Formula, Symmetry, System, Theory, Remark, Result
NdBi2O4Br, P4/mmm, electron self-trapping, DFT-r2SCAN, no self-trapped carrier was found, energy gain upon self-trapping 0.00 eV
NaHg2IO6, R-3, -, DFT-r2SCAN, -, O-site Vzz 13.6 ×10²¹ V/m²; EFG asymmetry parameter η at the O site 0.52; abs(CQ) for O 8.41 MHz; O NQR frequency ν_NQR (highest line) 2.41 MHz
BiNi2TiO6, Pnma, -, r²SCAN+U+rVV10, -, ΔEf -1.79 eV/atom
Rb2Zn3PuF12, C2/m, -, r²SCAN+U, -, ΔEf -3.04 eV/atom
MgCd4O5, I4/m, +1% biaxial strain parallel to (100), DFT-HSE06, -, unit-cell parameter c 4.666 Å; density ρ 7.370 g/cm^3; mean NN distance 2.221 Å; shortest center-to-vertex distance in the O coordination polyhedron 2.144 Å; maximum distance from O to its first-shell neighbors 2.497 Å; out-of-plane strain normal to (100) -1.006 %
CaRu2Ga3, P6/mmm, -, DFT-r2SCAN, -, volume 17.4 Å³ per atom
C2H8I2N4S2, C2/c, -, r²SCAN+rVV10, -, bulk modulus divided by modulus of rigidity 1.98; speed of longitudinal sound waves 3.04 km/s; shear wave velocity 1.67 km/s; average sound speed v_avg 1.86 km/s; Debye characteristic temperature 231 K; theoretical minimum κL 0.61 W/(m·K)
NbMoSi, Pnma, -, DFT-r2SCAN, -, bulk resistivity times mean free path along the axis where the product is largest 17.8 ×10⁻¹⁶ Ω m²
Mg3In4Ga, C2/m, -, DFT-r2SCAN, -, volume-normalized absorption cross section of a small nanosphere in water (400–700 nm) 5.5 μm²/μm³; volume-normalized absorption cross section of a small nanosphere in water (700–1350 nm) 2.3 μm²/μm³
Pd7Pt2In3, Fmmm, -, DFT-r2SCAN, -, reflectivity at 450 nm 57 %; reflectivity at 550 nm 61 %; reflectivity at 633 nm 61 %; reflectivity at 650 nm 61 %
BaC6Te, R3c, -, DFT-r2SCAN, -, hydrostatic piezoelectric charge coefficient 6.0 pC/N; minimum principal strain per unit electric field along the polar axis -16.3 pC/N; maximum shear piezoelectric coefficient 48.2 pC/N; max. thickness-shear k² 13.9 %
InBNAs, R3m, -, DFT-HSE06, doubtful: it includes the strain energy of another functional's geometry, ΔEf -0.11 eV/atom
Sc4ZrIn5, P4/mmm, -, DFT-r2SCAN, -, largest local spin moment inside an integration sphere 0.41 μ_B
trirutile-type lithium hexafluorotitanate, -, +2.4% biaxial strain parallel to (100), evGW0@r²SCAN, doubtful: the cell may not be fully relaxed, theoretical minimum direct band gap 9.582 eV
In4AlGaP2As4, Cm, -, DFT (LDA), doubtful: the gap is so narrow that the bands may be crossed or inverted, theoretical band gap 0.04 eV
C10H13N3O, P-1, -, r²SCAN+rVV10, -, average Bader volume of C 8.0 Å3; average Bader volume of H 6.3 Å3; average Bader volume of O 13.4 Å3; average Bader volume of N 17.2 Å3
CaCd3O4, Cmmm, -, DFT-r2SCAN, -, Ca-site Vzz 0.29 ×10²¹ V/m²; EFG asymmetry parameter η at the Ca site 0.29; abs(CQ) for Ca 0.286 MHz; Ca NQR frequency ν_NQR (highest line) 0.061 MHz
RbLi2Cd2F7, I4/mmm, -, DFT-r2SCAN, -, hull distance 83 meV per atom; crystal binding energy relative to isolated atoms 3.74 eV/atom; density ρ 4.50 g/cm^3
SrGa2P2, P2/m, -, r²SCAN shifted to the HSE06 gap, -, RI at 589 nm (along b) 3.64; refractive index at 589 nm at 17° to the c axis 3.71; principal refractive index at 589 nm (10° from a) 3.88
MgHf4Ir5, P4/mmm, iridium-193 Mössbauer spectra, DFT-r2SCAN, -, average Mössbauer isomer shift (IS) referenced to iridium metal 1.07 mm/s
OsSbSe, P21/c, electron self-trapping, DFT-r2SCAN, no self-trapped carrier was found, energy gain upon self-trapping 0.00 eV
MoPt, P4/mmm, -, DFT-HSE06, -, lowest ω_opt(Γ) (< 0 if imaginary) 132.1 1/cm
V5Mo4Ru, P4/mmm, -, DFT-r2SCAN, -, unscreened Drude plasma energy 5.95 eV; lowest principal unscreened plasma frequency 5.04 eV; lowest plasmon energy 11.18 eV; localised surface plasmon Q factor (−ε1/ε2) for 633 nm light 0.05; absorptance averaged over the solar spectrum in the opaque limit 34 %; visible light transmittance of a 10 nm film 14 %
Ba6BiP3, P21/m, -, r²SCAN+SOC, "The undoped crystal's own electrons and holes change the coefficient by 10 μV/K or more up to 10¹⁸ per cm³ at 600 K and up to 10¹⁹ at 900 K, and the second set's often at heavier doping and lower temperature too. Those values hang on the gap, and on giving electrons and holes the same relaxation time. r2SCAN usually makes a gap too narrow. HSE06 gives these bands a gap of 0.78 eV", "S (undoped, 300 K) 42 μV/K; S (undoped, 600 K) 155 μV/K; S (undoped, 900 K) 152 μV/K"